Computed values

LDA gives MgHgSe2 (space group C2/m) a unit cell volume of 346.4 Å³, a number of atoms in the cell of 16 and a volume per atom of 21.65 Å³. HSE06 gives Al2SnTe (space group I-42d) a unit cell volume (16 atoms) of 483.8 Å³. r²SCAN0 gives SrIn2As2 (space group P63/mmc, #194) a cell volume (Z = 2) of 280.8 Å³. r2SCAN predicts that Cs5SnP3 (space group P21/c, #14) has a volume of the unit cell of 1371 Å³ and a number of atoms in the cell of 36. r²SCAN+rVV10 gives YRhOsS5 (space group C2/m, #12) a unit-cell volume (Z = 4) of 555.8 Å³. PET-OMat (a learned potential that was trained on PBE), at its own relaxed structure and not DFT's gives NaCl-type rubidium iodide a cell volume V (Z = 4) of 420.4 Å³ and a volume per atom of 52.55 Å³. r²SCAN+rVV10 gives NaF·3H2O (space group Cm) a volume of the unit cell (Z = 2) of 175.1 Å³. r²SCAN+D4 predicts that TaTe2 (tantalum ditelluride) (space group P21/m, #11) has a conventional cell volume (6 atoms) of 164.0 Å³. TM gives PtAl3 (space group P63/mmc, #194) a volume of the unit cell of 124.9 Å³ and a number of formula units Z of 2. PET-OMat-S (machine-learned potential) gives ScAu2Al (space group Fm-3m) a unit cell volume of 286.3 Å³, a number of atoms in the cell of 16 and a volume per atom of 17.89 Å³. rev-vdW-DF2 gives SnGeTeSe (space group Pm) a unit cell volume of 223.4 Å³ and a number of atoms in the cell of 8. r2SCAN predicts that Ti5SiSb2 (space group I4/mcm, #140) has a volume of the conventional unit cell (32 atoms) of 552.6 Å³ and a volume per atom of 17.27 Å³. RPBE predicts that rutile vanadium dioxide has a conventional cell volume (6 atoms) of 61.56 Å³ and a volume per atom of 10.26 Å³. HSE06+D3 gives CuSiAsTe (space group R3m, #160) a volume of the conventional unit cell (hexagonal axes, Z = 3) of 268.4 Å³. r2SCAN gives MgNbZnIn (space group Pmmm, #47) a volume of the conventional unit cell of 71.84 Å³, a number of atoms in the cell of 4 and a volume per atom of 17.96 Å³. LDA gives BiSbSeSTe (space group P2/m) a unit-cell volume of 273.7 Å³ and a number of atoms in the cell of 10. r2SCAN predicts that Ba2In (space group I4/mmm) has a volume of the unit cell of 292.6 Å³ and a number of atoms in the cell of 6. r2SCAN gives fcc aluminum a unit-cell volume (4 atoms) of 63.71 Å³ and a volume per atom of 15.93 Å³. MACE-MPA-0 (machine-learned potential) predicts that Ta3SnSe6 (space group P63/mcm, #193) has a cell volume V of 484.7 Å³, a number of formula units Z of 2 and a volume per atom of 24.23 Å³. PET-OMat-S (machine-learned potential) gives In3Ga3Sb5As (space group P3m1, #156) a unit-cell volume (12 atoms) of 385.7 Å³. PBEsol predicts that Mg3V2As3 (space group R32, #155) has a cell volume V (hexagonal axes) of 404.3 Å³, a number of formula units Z of 3 and a volume per atom of 16.85 Å³. r2SCAN gives fluorite-type platinum dialuminide a volume of the unit cell of 205.9 Å³ and a number of formula units Z of 4. r2SCAN predicts that HgZnSe2 (space group Pna21) has a conventional cell volume (16 atoms) of 413.9 Å³. PBEsol predicts that Nb5P6 (space group P63/mcm, #193) has a conventional cell volume of 360.8 Å³ and a number of formula units Z of 2. rev-vdW-DF2 gives CsNbB2O6 (space group Pmn21, #31) a unit-cell volume of 294.4 Å³, a number of atoms in the cell of 20 and a volume per atom of 14.72 Å³. r2SCAN gives Bi5Ir3Mo12O48 (space group R3, #146) a cell volume V (hexagonal axes) of 4082 Å³, a number of atoms in the cell of 204 and a volume per atom of 20.01 Å³. LDA predicts that VPd2Ag (space group P4/mmm, #123) has a volume of the unit cell of 56.66 Å³ and a number of atoms in the cell of 4. r2SCAN predicts that Pd5Au2O8 (space group C2/m, #12) has a unit cell volume of 1194 Å³ and a number of formula units Z of 6. r2SCAN predicts that Pb2BiNbO6 (space group C2/m) has a cell volume V of 301.0 Å³ and a number of atoms in the cell of 20. PBEsol gives MgCd2ZnS4 (space group P3m1, #156) a cell volume V of 182.3 Å³ and a number of atoms in the cell of 8. PBE predicts that Mo3Al (space group Fm-3m, #225) has a unit-cell volume (16 atoms) of 248.2 Å³. r2SCAN gives VMo2O6 (space group P42/mnm, #136) a conventional cell volume (Z = 2) of 191.0 Å³.